First-principles data

When ThZr2SbO4 (P4/mmm, No. 123) is calculated with r2SCAN, the volume of the unit cell (Z = 1) is 123.9 Å³.

We ran PBE+D3(BJ) on WSTe (R3m, No. 160) and found that its volume of the conventional unit cell (hexagonal axes, 9 atoms) is 183.1 Å³ and its volume per atom is 20.35 Å³.

We ran r2SCAN on Li3IBr2 (Cmc21, No. 36) and found that its cell volume V is 660.0 Å³ and its number of formula units Z is 4.

We ran r2SCAN on Zr8C6Bi5 (P2/m) and found that its volume of the unit cell is 374.5 Å³ and its number of atoms in the cell is 19.

When BaTeO3 (R-3, No. 148) is calculated with HSE06, the cell volume V (hexagonal axes, 30 atoms) is 634.5 Å³ and the volume per atom is 21.15 Å³.

When Tm5S7 (C2/m, No. 12) is calculated with r²SCAN+rVV10, the volume of the unit cell is 515.0 Å³, the number of formula units Z is 2 and the volume per atom is 21.46 Å³.

When Ti2TaMoSi4 (Pmm2) is calculated with PET-OMat-S (machine-learned potential), the volume of the unit cell (8 atoms) is 120.5 Å³.

We ran TM on Pb2Hg2S3Te (Pmmm, No. 47) and found that its volume of the unit cell is 201.2 Å³, its number of formula units Z is 1 and its volume per atom is 25.15 Å³.

We ran r2SCAN on rutile MgF2 (P42/mnm) and found that its unit cell volume is 64.36 Å³ and its number of atoms in the cell is 6.

We ran LAK on ScZnCoGa (F-43m) and found that its volume of the unit cell is 239.4 Å³, its number of formula units Z is 4 and its volume per atom is 14.96 Å³.

When SrMg5In6 (Cmmm, No. 65) is calculated with r2SCAN, the unit cell volume (Z = 2) is 586.1 Å³ and the volume per atom is 24.42 Å³.

When hexagonal Laves phase ZrAl2 is calculated with r2SCAN, the unit cell volume (Z = 4) is 211.0 Å³.

When Pb2TeS (P4/mmm, No. 123) is calculated with PBE, the volume of the unit cell is 125.9 Å³, the number of formula units Z is 1 and the volume per atom is 31.47 Å³.

We ran r²SCAN+U on Bi5Mn3Fe3O18 (P1, No. 1) and found that its unit cell volume is 347.1 Å³, its number of atoms in the cell is 29 and its volume per atom is 11.97 Å³.

When La2Rh3Ga (R-3m, No. 166) is calculated with r2SCAN, the volume of the conventional unit cell (hexagonal axes, Z = 3) is 343.1 Å³.

When C10H10F6O (P-1, No. 2) is calculated with r²SCAN+rVV10, the cell volume is 487.6 Å³ and the number of atoms in the cell is 54.